First-principles data

* Ti2Se3 in R-3c, no. 167: PBEsol+DMFT largest local d moment surviving at long times in the paramagnet 0.294 μ_B, largest instantaneous d-shell magnetic moment 1.556 μ_B, ratio of the quasiparticle effective mass to the band mass 1.309